compound; symmetry; case; theory; result
ZnBeSi2N4; I-4; Be vacancy; r²SCAN with HSE06 band edges; "zero phonon line (electron capture at charge -1) 2.75 eV; relaxation energy (electron capture at charge -1) 0.67 eV; mean phonon energy (electron capture at charge -1) 92 meV; lower bound on the Huang Rhys factor (electron capture at charge -1) 7.3; classical barrier to nonradiative capture (electron capture at charge -1) 1.62 eV; emission peak if radiative (electron capture at charge -1) 2.08 eV"
MgGeN2; No. 156; -; PET-MAD-S 1.6 (machine-learned potential); lowest optical phonon at the zone centre (negative if imaginary) 171.8 cm⁻¹